Task: estimate the r2SCAN meta-GGA result for tetragonal Li₃MnSb₂ in P4₂/nmc.
Answer: formation energy -0.5 eV per atom

Q: What does PET-OMAD-S (machine-learned potential) give for rhombohedral ordered Cd₀.₅Zn₀.₅Se in R3m?
A: The G_Hill is 20.81 GPa, the Young's modulus (Voigt–Reuss–Hill average) is 55.46 GPa, the single-crystal elastic constant C11 is 85.42 GPa, the single-crystal elastic constant C12 is 39.22 GPa, the single-crystal elastic constant C13 is 36.80 GPa and the single-crystal elastic constant C33 is 101.4 GPa.

Q: What does DFT-LDA give for Sn_In (site 2 of 4) in trigonal ordered In₀.₅Ga₀.₃₇₅Al₀.₁₂₅N in P3m1 (site fraction 1/12) (remark: doubtful: it includes the strain energy of another functional's geometry)?
A: The substitutional energy is 0.4 eV.

Task: estimate the SevenNet-l3i5 (machine-learned potential) result for tetragonal RuIrCuPt in P4mm.
Answer: softest optical mode frequency at q = 0 (negative if unstable) 74.80 cm⁻¹

Q: What does r2SCAN meta-GGA give for tetragonal ordered Zr₀.₅Ti₀.₅FeCo₂ in P4/mmm?
A: The formation energy is -0.2 eV per atom.

Q: What does DFT (PBEsol) give for cubic AgCuSn in F4̄3m (in the unit cell of AgCuAl)?
A: The mean nearest-neighbor separation is 2.525 Å and the mean bond length between the Sn site and its 4 nearest neighbours is 2.525 Å.

Task: estimate the r2SCAN meta-GGA result for monoclinic Ba₂BiAcO₆ in C2/m.
Answer: magnetic moment per atom 0.0 μB/atom

Task: estimate the the free ion's multiplets result for SmAg4In in F-43m.
Answer: μ_eff (free f ion, 300 K) 1.6 Bohr magnetons

Task: estimate the DFT-LDA result for the monoclinic AlNO₄(1 0 0) surface in P2₁ (3.9-Å-thick slab).
Answer: theoretical smallest direct gap 5.144 eV

Q: What does r2SCAN meta-GGA give for tetragonal LiReO₄ (lithium perrhenate) in I4₁/a (remark: without LO-TO splitting)?
A: The maximum zone-center phonon frequency (no LO-TO splitting) is 993 cm⁻¹.

Task: estimate the DFT (PBEsol) result for orthorhombic BaAl₄ in Fmmm.
Answer: c-axis lattice parameter 11.27 Å, volumetric mass density 3.551 g/cc, mean nearest-neighbor separation 2.835 Å and mean interatomic distance between barium and its 16 nearest neighbouring atoms 3.533 Å
Measurements on BaAl4 (I4/mmm) find a density of 3.54 g/cm³ (X-ray density).

Task: estimate the r²SCAN+rVV10 result for tetragonal CsInPo₂ in I4/mcm.
Answer: formation energy -0.7 eV per atom